[DFT-PBEsol] Ru2NiAl (#123): density of states within about 0.2 eV of the Fermi energy = 0.911 states/eV per atom, ⟨vF⟩ = 3.534 10⁵ m/s, Hill-averaged shear modulus GH = 121.1 GPa, polycrystalline Young's modulus (Hill) = 312.7 GPa, elastic stiffness coefficient c11 = 458.1 GPa, elastic stiffness coefficient c12 = 84.03 GPa
[r²SCAN+SOC] LaYAuZn (#99): density of states within about 0.2 eV of the Fermi energy = 0.756 states/eV per atom, ⟨vF⟩ = 3.435 10⁵ m/s
[HISS] Pd3AuSn, (001) film, about 9 Å thick (on the ordered crystal's own axes), with In for the outermost Sn: density of states within about 0.2 eV of the Fermi energy = 0.257 states/eV per atom
[DFT-r2SCAN] CaAl4 (I4/mmm), (100) surface, 6.4 Å film: density of states within about 0.2 eV of the Fermi energy = 0.477 states/eV per atom
[r²SCAN+rVV10] Hf2NiSi2 (#71), keeping the Hf2PdSi2 lattice: density of states within about 0.2 eV of the Fermi energy = 0.655 states/eV per atom
[DFT-r2SCAN] LaRu2GeP (#107), +2% biaxial strain parallel to (001), zero out-of-plane strain: density of states within about 0.2 eV of the Fermi energy = 0.411 states/eV per atom, E_strained − E_unstrained = 16.48 meV atom⁻¹, average of the two in-plane principal stresses (tension taken as positive) = 7.068 GPa
[DFT (LDA)] Sc2Pb (#129), keeping the Sc2Sb lattice: density of states within about 0.2 eV of the Fermi energy = 0.771 states/eV per atom
[MS0] MgScTa (#107): density of states within about 0.2 eV of the Fermi energy = 0.558 states/eV per atom, ⟨vF⟩ = 2.699 10⁵ m/s
[DFT-r2SCAN] Ir3Ni2 (#166): density of states within about 0.2 eV of the Fermi energy = 1.125 states/eV per atom, spin polarisation in the vicinity of the Fermi level = -23.10 %, max. atomic spin moment ms = 0.620 μB
[PBEsol+D3(BJ)+SOC] IrB (#63), +3% equibiaxial strain in (010): density of states within about 0.2 eV of the Fermi energy = 0.117 states/eV per atom, E_strained − E_unstrained = 32.52 meV atom⁻¹, average of the two in-plane principal stresses (tension taken as positive) = 15.41 GPa
[DFT-r2SCAN] Pt2Al (Pnma), (100) surface, 8.1 Å film: density of states within about 0.2 eV of the Fermi energy = 0.413 states/eV per atom
[LDA (VWN)] In2O, freestanding sheet, double layer, interlayer rotation 180°, In–In eclipsed across the interface: density of states within about 0.2 eV of the Fermi energy = 0.112 states/eV per atom
[DFT-PBEsol] ZrAg2In4 (#123): density of states within about 0.2 eV of the Fermi energy = 0.317 states/eV per atom, Hill-averaged shear modulus GH = 39.40 GPa, polycrystalline Young's modulus (Hill) = 102.2 GPa, elastic stiffness coefficient c11 = 140.3 GPa, elastic stiffness coefficient c12 = 39.23 GPa, elastic stiffness coefficient c13 = 65.41 GPa
[DFT (LDA)] Zr4CuSnC2 (P-6m2): density of states within about 0.2 eV of the Fermi energy = 0.669 states/eV per atom
[DFT-r2SCAN] CaIrP, (100) slab, with a thickness of about 8 Å, orientation given in the ordered crystal's own axes: density of states within about 0.2 eV of the Fermi energy = 0.427 states/eV per atom
[DFT-PBEsol] TaNiB (#63), (0 0 1) surface, 4.6 Å thick film (remark: doubtful): density of states within about 0.2 eV of the Fermi energy = 0.859 states/eV per atom